First-principles data

r²SCAN run on MgAl3 in Pm-3m finished: colour CIELAB (L*) = 95, colour CIELAB (a*) = -1, colour CIELAB (b*) = -1, colour CIELAB (C*) = 1
r²SCAN run on TiVWAl in F-43m finished: colour CIELAB (L*) = 77, colour CIELAB (a*) = 0.00, colour CIELAB (b*) = 1, colour CIELAB (C*) = 1
r²SCAN run on filled skutterudite LaCo4P12 finished: colour CIELAB (L*) = 73, colour CIELAB (a*) = -1, colour CIELAB (b*) = -6, colour CIELAB (C*) = 6
r²SCAN run on ZrNbGe2Sb2 in P4mm finished: colour CIELAB (L*) = 77, colour CIELAB (a*) = -1, colour CIELAB (b*) = -3, colour CIELAB (C*) = 3
r²SCAN run on BaMg2PtGa in P4/mmm finished: colour CIELAB (L*) = 75, colour CIELAB (a*) = -1, colour CIELAB (b*) = -3, colour CIELAB (C*) = 3
r²SCAN run on Sr2CaAu4Zn3 in P-4m2 finished: colour CIELAB (L*) = 85, colour CIELAB (a*) = 2, colour CIELAB (b*) = 2, colour CIELAB (C*) = 2
r²SCAN run on Ca2PdIn6 in P-3m1 finished: colour CIELAB (L*) = 84, colour CIELAB (a*) = 3, colour CIELAB (b*) = 7, colour CIELAB (C*) = 7
r²SCAN run on Mg14CuSb in P-6m2 finished: colour CIELAB (L*) = 94, colour CIELAB (a*) = 0.00, colour CIELAB (b*) = 0.00, colour CIELAB (C*) = 0.00